{"compound": "PdCaF5", "space_group": "Immm", "method": "BEEF-vdW", "remark": "doubtful: it includes the strain energy of another functional's geometry", "formation energy per atom [eV/atom]": -2.48}
{"compound": "perovskite GaYO3", "space_group": "Pnma", "method": "r2SCAN meta-GGA", "1D RMS atomic displacement (O, 0 K) [pm]": 5.3, "1D RMS atomic displacement (O, 300 K) [pm]": 7.2, "1D RMS atomic displacement (Ga, 0 K) [pm]": 3.5, "1D RMS atomic displacement (Ga, 300 K) [pm]": 5.8, "1D RMS atomic displacement (Y, 0 K) [pm]": 3.5, "1D RMS atomic displacement (Y, 300 K) [pm]": 6.5}
{"compound": "YTlSiS4", "space_group": "P2_1/m", "method": "r2SCAN+rVV10", "formation energy per atom [eV/atom]": -1.36}
{"compound": "BiSrO3", "space_group": "R-3c", "method": "r2SCAN with spin–orbit coupling", "remark": "The undoped crystal's own electrons and holes change the coefficient by 10 μV/K or more up to 10²¹ per cm³ at 300 K, up to 10²¹ at 600 K and up to 10²¹ at 900 K, and the second set's often at heavier doping and lower temperature too. Those values hang on the overlap, and on giving electrons and holes the same relaxation time. r2SCAN can close a real gap. HSE06 gives these bands no gap", "σ_aa/τ at zero doping and T = 300 K [×10¹⁸ per Ω m s]": 220, "σ_aa/τ at zero doping and T = 600 K [×10¹⁸ per Ω m s]": 220, "σ_aa/τ at zero doping and T = 900 K [×10¹⁸ per Ω m s]": 220, "conductivity-to-relaxation-time ratio (undoped, c direction, 300 K) [×10¹⁸ per Ω m s]": 210, "conductivity-to-relaxation-time ratio (undoped, c direction, 600 K) [×10¹⁸ per Ω m s]": 210, "conductivity-to-relaxation-time ratio (undoped, c direction, 900 K) [×10¹⁸ per Ω m s]": 210}
{"compound": "Pt2Th", "space_group": "I4/mmm", "method": "r2SCAN meta-GGA", "Th 6d partial density of states at the Fermi level per eV per Th atom": 0.33, "Th 5f partial density of states at the Fermi level per eV per Th atom": 0.13, "Pt 5d partial density of states at the Fermi level per eV per Pt atom": 0.065}
{"compound": "Ni6GaSn", "space_group": "P4/mmm", "method": "r2SCAN meta-GGA", "formation energy per atom [eV/atom]": -0.20}
{"compound": "Rh5Fe4Mg", "space_group": "P4/mmm", "method": "r2SCAN meta-GGA", "Fe 3d partial density of states at the Fermi level per eV per Fe atom": 0.71, "Rh 4d partial density of states at the Fermi level per eV per Rh atom": 0.18}
{"compound": "PtNi5O8", "space_group": "Immm", "method": "r2SCAN+U", "calculated band-gap energy [eV]": 1.15}
{"compound": "CoCu2YSr2O7", "space_group": "Fmmm", "method": "r2SCAN+U", "formation energy per atom [eV/atom]": -2.23}
{"compound": "PdPrGeSi", "space_group": "Cmcm", "method": "r2SCAN meta-GGA", "theoretical density [g/cm³]": 7.23, "decomposition energy ΔE_d (compound minus competing phases) [meV atom⁻¹]": 45, "N(E_F) [per eV per atom]": 0.37}
{"compound": "NiBa2O4(001)", "space_group": "I4/mmm", "system": "film 19.3 angstroms in thickness", "method": "HSE06 hybrid DFT", "calculated band-gap energy [eV]": 0.00}
{"compound": "Cs2KMg2H7", "space_group": "I4/mmm", "method": "r2SCAN meta-GGA", "energy spacing of the two uppermost valence bands [eV]": 0.14}
{"compound": "Sn4Ir3RhCa2", "space_group": "P-4m2", "method": "r2SCAN meta-GGA", "interband ε_2 at 3 eV": 7.8, "interband ε_2 at 5 eV": 5.7}
{"compound": "C5H6N3NaO7(100)", "space_group": "P2_1/m", "system": "2 H termination above H2O4, from the bulk band edges", "method": "r2SCAN+rVV10", "VBM depth below vacuum [eV]": 6.15}
{"compound": "La4O4Se2S", "space_group": "Amm2", "method": "r2SCAN meta-GGA", "largest linear electro-optic coefficient [pm/V]": 10.3, "maximum electro-optic figure of merit n³r [pm/V]": 253, "maximum electro-optic figure of merit n³r/ε (ε along the field) [pm/V]": 18.7}
{"compound": "Mg14VZn", "space_group": "P-6m2", "method": "r2SCAN meta-GGA", "Bader volume averaged over Mg sites [Å^3]": 15.2, "Bader volume averaged over V sites [Å^3]": 63.6, "Bader volume averaged over Zn sites [Å^3]": 41.6}
{"compound": "SrMgFeP2O8", "space_group": "P-1", "method": "r2SCAN+U", "net magnetization [Bohr magnetons per atom]": 0.00}
{"compound": "C6H4B2O4", "space_group": "Pbca", "method": "r2SCAN+rVV10", "boron electric field gradient (V_zz) [×10²¹ V/m²]": 3.01, "η_Q(B)": 0.73, "B NQCC (absolute value) [MHz]": 2.96, "maximum boron nuclear quadrupole resonance (NQR) frequency [MHz]": 1.60}
{"compound": "UNa2RbBr6", "space_group": "R3", "method": "r2SCAN+U shifted to the HSE06 gap", "static refractive index n(0)": 1.73, "electronic dielectric constant": 2.99, "refractive index at 589 nm": 1.77, "birefringence Δn at long wavelengths": 0.001, "refractive-index anisotropy at 589 nm": 0.001, "Abbe value": 20}
{"compound": "RbHI2", "space_group": "C2/c", "method": "DFT-LDA", "orientationally averaged effective hole mass (harmonic average) [m_0]": 0.647}
{"compound": "ordered YSn0.5Ge0.5", "space_group": "Amm2", "system": "SL with (m, n) = (1, 1)", "method": "PET-MAD-S 1.6 (machine-learned potential)", "formation energy per atom [eV/atom]": -0.90}
{"compound": "Ag3PtCl2F6", "space_group": "C2/m", "method": "r2SCAN meta-GGA", "V/N [Å3/atom]": 16.6}
{"compound": "Zn7Ca2F18", "space_group": "P-1", "method": "r2SCAN meta-GGA", "V/N [Å3/atom]": 12.0}
{"compound": "C20H17F5N2O2", "space_group": "P1", "method": "r2SCAN+rVV10 shifted to the HSE06 gap", "photon energy hν at the 1 per micron onset of direct absorption [eV]": 5.61, "calculated blueshift of the absorption onset from the bandgap [eV]": 0.28, "photon energy hν at the 10 per micron onset of direct absorption [eV]": 5.85, "optical absorption coefficient for vertical transitions at a wavelength of 589 nm [per μm]": 0.00, "ideal PCE at 0.5 μm absorber thickness (direct transitions only) [%]": 0.0}
{"compound": "SnInPt2Ba", "space_group": "P2_1/m", "method": "r2SCAN meta-GGA", "bulk modulus B [GPa]": 86}
{"compound": "CoPdSb", "space_group": "P4/nmm", "method": "r2SCAN meta-GGA", "Sb 5p PDOS per atom integrated over occupied states": 3.4, "DOS-weighted average of E − E_F over occupied Sb 5p states [eV]": -4.44}
{"compound": "In2CoMg", "space_group": "Cmcm", "method": "r2SCAN meta-GGA", "magnetic Curie temperature [K]": 282, "mean-field estimate of the ordering temperature [K]": 387, "Curie–Weiss temperature [K]": 387, "magnon band width [meV]": 378}
{"compound": "Ca2Sb2O2Se3(100)", "space_group": "C2/m", "system": "half a layer of Se termination above Ca, from the bulk band edges", "method": "r2SCAN meta-GGA", "VBM depth below vacuum [eV]": 4.12}
{"compound": "Ca2MgP2", "space_group": "Cmc21", "system": "at 600 K", "method": "r2SCAN meta-GGA", "phononic part of the thermal conductivity [W/m-K]": 2.0, "isotope-pure lattice thermal conductivity (LTC) [W/m-K]": 2.0, "phonon thermal conductivity for a grain size of 100 nm [W/m-K]": 1.7, "lattice thermal diffusivity [mm²/s]": 1.2, "C_V [MJ/(m³ K)]": 1.71, "heat-capacity-weighted anharmonic linewidth (% of frequency)": 3.1}
{"compound": "Sn4RhNi2", "space_group": "R-3m", "method": "r2SCAN meta-GGA", "unscreened Drude plasma frequency ħω_p [eV]": 5.90, "lowest bare plasma energy over all polarisations [eV]": 4.20, "energy of the lowest plasmon mode [eV]": 15.22, "fraction of incident sunlight absorbed by an opaque specimen [%]": 39, "visible transmittance T_vis at a film thickness of 10 nm [%]": 24, "energy width ΔE of the hyperbolic window [eV]": 0.00}
{"compound": "cubic ZnS", "system": "complex formed by a zinc vacancy defect and aluminum on the zinc site (VZn–AlZn)", "method": "HSE06 hybrid DFT", "metastable (0/-) acceptor level above the valence band [eV]": 0.55, "metastable (0/-) acceptor level below the conduction band [eV]": 2.82}
{"compound": "ordered In0.75Ga0.25As0.5P0.5", "space_group": "Pmm2", "method": "r2SCAN meta-GGA", "ω_max(Γ) of the simulation cell [cm⁻¹]": 334.0, "energy relative to the composition-weighted average of In3GaP4 and In3GaAs4 in their Pmm2 forms [meV atom⁻¹]": 4.720}